With GGA-PBEsol, we obtain for orthorhombic Bi2GeO5 [Cmc21, No. 36] a volume of the conventional unit cell of 461.1 Å³ and a number of atoms in the cell of 32.
Calculations on monoclinic Cr3MoNbC2 [Cm, No. 8] with PET-MAD-S 1.6 (machine-learned potential) yield a volume of the conventional unit cell (Z = 2) of 151.4 Å³.
Calculations on orthorhombic Ru2ZrO7 [Cmmm, No. 65] with r2SCAN+rVV10 yield a volume of the conventional unit cell (20 atoms) of 249.8 Å³.
Calculations on orthorhombic NiCo5FePt [Immm, No. 71] with EAM (force field) yield a volume of the conventional unit cell of 181.4 Å³, a number of formula units Z of 2 and a volume per atom of 11.34 Å³.
With SevenNet-l3i5 (machine-learned potential), we obtain for Zr5AgSn3 [P63/mcm] a unit cell volume of 397.0 Å³ and a number of atoms in the cell of 18.
With r2SCAN+rVV10, we obtain for monoclinic MoIn2O6 [C2/c, No. 15] a unit cell volume of 441.4 Å³ and a number of atoms in the cell of 36.
Calculations on orthorhombic AgCuPt2Mn4 [C222, No. 21] with SevenNet-l3i5 (machine-learned potential) yield a cell volume (Z = 2) of 229.2 Å³ and a volume per atom of 14.32 Å³.
Calculations on tetragonal Tl2TeCl4IBr [I4, No. 79] with GGA-PBEsol yield a unit cell volume of 550.9 Å³ and a number of atoms in the cell of 18.